DFT results

At the r²SCAN level, ScNbMn4 intermetallic (space group R3m) shows a real part ε1 of the complex permittivity for 633 nm light of 2.7 and an absorptive part ε2 of the complex permittivity for 633 nm light of 25.

At the r²SCAN level, yttrium gold gallium oxide (Y4AuGaO) (space group Cmcm) shows a real part ε1 of the complex permittivity for 633 nm light of 0.23 and an absorptive part ε2 of the complex permittivity for 633 nm light of 20.

According to r²SCAN, Ta4N5 (space group I4/m) has a real part ε1 of the complex permittivity for 633 nm light of -1.3 and an absorptive part ε2 of the complex permittivity for 633 nm light of 28.

At the r²SCAN level, CaPt3AuB (space group P6/mmm) shows a real part ε1 of the complex permittivity for 633 nm light of -5.3 and an absorptive part ε2 of the complex permittivity for 633 nm light of 20.

At the r²SCAN level, Ag4GeP10 (space group R3m) shows a real part ε1 of the complex permittivity for 633 nm light of 14 and an absorptive part ε2 of the complex permittivity for 633 nm light of 7.1.

At the r2SCAN+rVV10 level, yttrium tin telluride (YSn2Te4) (space group Cmcm) shows a real part ε1 of the complex permittivity for 633 nm light of 15 and an absorptive part ε2 of the complex permittivity for 633 nm light of 22.

At the r²SCAN level, Mg4Au5Bi intermetallic (space group P4/mmm) shows a real part ε1 of the complex permittivity for 633 nm light of -23 and an absorptive part ε2 of the complex permittivity for 633 nm light of 18.

According to r²SCAN, ErGa6 intermetallic (space group P4/nbm) has a real part ε1 of the complex permittivity for 633 nm light of -2.1 and an absorptive part ε2 of the complex permittivity for 633 nm light of 38.

According to r²SCAN, CaRu2GeC (space group Cmcm) has a real part ε1 of the complex permittivity for 633 nm light of 0.20 and an absorptive part ε2 of the complex permittivity for 633 nm light of 13.

At the r²SCAN level, Au2ZrAl intermetallic (space group Fm-3m) shows a real part ε1 of the complex permittivity for 633 nm light of -1.5 and an absorptive part ε2 of the complex permittivity for 633 nm light of 22.

At the r2SCAN+rVV10 level, barium bismuth arsenide (Ba4BiAs2) (space group I-42d) shows a real part ε1 of the complex permittivity for 633 nm light of 12 and an absorptive part ε2 of the complex permittivity for 633 nm light of 2.4.

At the r²SCAN level, Ti2RhIr5 intermetallic (space group Amm2) shows a real part ε1 of the complex permittivity for 633 nm light of 16 and an absorptive part ε2 of the complex permittivity for 633 nm light of 34.

At the r2SCAN+rVV10 level, magnesium platinum oxide (MgPt3O8) (space group R-3m) shows a real part ε1 of the complex permittivity for 633 nm light of 4.6 and an absorptive part ε2 of the complex permittivity for 633 nm light of 2.1.

According to r²SCAN, Cu4Au4Ga (space group I4/mmm) has a real part ε1 of the complex permittivity for 633 nm light of -12 and an absorptive part ε2 of the complex permittivity for 633 nm light of 6.2.

At the r²SCAN level, FeB-type MnB (space group Pnma) shows a real part ε1 of the complex permittivity for 633 nm light of 0.45 and an absorptive part ε2 of the complex permittivity for 633 nm light of 27.

At the r²SCAN level, BaNiPdSn2 intermetallic (space group I-4m2) shows a real part ε1 of the complex permittivity for 633 nm light of 2.8 and an absorptive part ε2 of the complex permittivity for 633 nm light of 11.

According to r²SCAN, gold antimonide (Au5Sb3) (space group P4/mmm) has a real part ε1 of the complex permittivity for 633 nm light of -25 and an absorptive part ε2 of the complex permittivity for 633 nm light of 20.

According to r²SCAN, NbPtZn intermetallic (space group Immm) has a real part ε1 of the complex permittivity for 633 nm light of -6.9 and an absorptive part ε2 of the complex permittivity for 633 nm light of 36.

According to r²SCAN, Sr3Zn9In2 intermetallic (space group Immm) has a real part ε1 of the complex permittivity for 633 nm light of -12 and an absorptive part ε2 of the complex permittivity for 633 nm light of 22.

At the r²SCAN level, ScNiRhGe3 (space group I4/mmm) shows a real part ε1 of the complex permittivity for 633 nm light of 0.40 and an absorptive part ε2 of the complex permittivity for 633 nm light of 21.

According to r²SCAN, Mg3Ag5In intermetallic (space group P63/mcm) has a real part ε1 of the complex permittivity for 633 nm light of -20 and an absorptive part ε2 of the complex permittivity for 633 nm light of 18.

According to r²SCAN, YRh6Zn5 intermetallic (space group Immm) has a real part ε1 of the complex permittivity for 633 nm light of -0.76 and an absorptive part ε2 of the complex permittivity for 633 nm light of 17.

According to r²SCAN, Mg (space group I4/mmm) has a real part ε1 of the complex permittivity for 633 nm light of -30 and an absorptive part ε2 of the complex permittivity for 633 nm light of 7.4.

At the r²SCAN level, MgZrRh intermetallic (space group P4/nmm) shows a real part ε1 of the complex permittivity for 633 nm light of 4.7 and an absorptive part ε2 of the complex permittivity for 633 nm light of 21.

According to r²SCAN, Mg3PdAu2 intermetallic (space group P4/mmm) has a real part ε1 of the complex permittivity for 633 nm light of -22 and an absorptive part ε2 of the complex permittivity for 633 nm light of 14.

At the r²SCAN level, NbMnCo2 intermetallic (space group Fm-3m) shows a real part ε1 of the complex permittivity for 633 nm light of 19 and an absorptive part ε2 of the complex permittivity for 633 nm light of 21.

According to r²SCAN, Sr2CuAl2 intermetallic (space group Immm) has a real part ε1 of the complex permittivity for 633 nm light of -3.6 and an absorptive part ε2 of the complex permittivity for 633 nm light of 11.

According to r2SCAN+rVV10, copper telluride (CuTe2) (space group P-3m1) has a real part ε1 of the complex permittivity for 633 nm light of -25 and an absorptive part ε2 of the complex permittivity for 633 nm light of 11.

According to r²SCAN, cesium silver lead fluoride (Cs2AgPbF6) (space group Fm-3m) has a real part ε1 of the complex permittivity for 633 nm light of 0.49 and an absorptive part ε2 of the complex permittivity for 633 nm light of 0.14.

At the r²SCAN level, BaLaNi4Si2 (space group P-6m2) shows a real part ε1 of the complex permittivity for 633 nm light of -2.7 and an absorptive part ε2 of the complex permittivity for 633 nm light of 14.

At the r²SCAN level, YNiGa3Al intermetallic (space group Cmcm) shows a real part ε1 of the complex permittivity for 633 nm light of -1.5 and an absorptive part ε2 of the complex permittivity for 633 nm light of 27.

At the r²SCAN level, FePd4Ag intermetallic (space group Pmmm) shows a real part ε1 of the complex permittivity for 633 nm light of -14 and an absorptive part ε2 of the complex permittivity for 633 nm light of 24.